{"compound": "diamond cubic elemental silicon", "system": "Al-Sb pair (Al_{Si}–Sb_{Si})", "method": "HSE06", "binding energy of the complex (> 0 is attractive) for Al_{Si}′ + Sb_{Si}• → (Al_{Si}-Sb_{Si})× [eV]": 0.65}
{"compound": "KTlCl4", "space_group": "No. 88", "system": "+1.5% biaxial strain parallel to (100)", "method": "HSE12", "theoretical smallest direct gap [eV]": 4.254}